DFT results

[r²SCAN+rVV10] Tl2SrPaBr8 in P2/m, #10: E_VBM − E_VBM(opposite spin) = 1.27 eV, CBM offset between the two spin channels = 0.48 eV
[r²SCAN+rVV10] C10H12Br4CoN2 in P-1, #2: E_VBM − E_VBM(opposite spin) = 0.62 eV, CBM offset between the two spin channels = 0.03 eV
[r²SCAN+rVV10] KCdPuTe3 in Cmcm, #63: E_VBM − E_VBM(opposite spin) = 0.65 eV, CBM offset between the two spin channels = 1.21 eV
[r²SCAN+U] Y2UPuO8 in Pmmm, #47: E_VBM − E_VBM(opposite spin) = 0.45 eV, CBM offset between the two spin channels = 0.04 eV
[DFT (r2SCAN)] RbNaTcF6 in P-31c: E_VBM − E_VBM(opposite spin) = 2.82 eV, CBM offset between the two spin channels = 1.38 eV
[r²SCAN+rVV10] Rb3Ce3HfS8 in R-3m: E_VBM − E_VBM(opposite spin) = 0.03 eV, CBM offset between the two spin channels = 0.04 eV
[r²SCAN+U] Mg30ZnCoO32 in P4/mmm, #123: E_VBM − E_VBM(opposite spin) = 0.02 eV, CBM offset between the two spin channels = 1.05 eV
[r²SCAN+U] Na3Ba2NpO6 in C2/m: E_VBM − E_VBM(opposite spin) = 1.49 eV, CBM offset between the two spin channels = 0.69 eV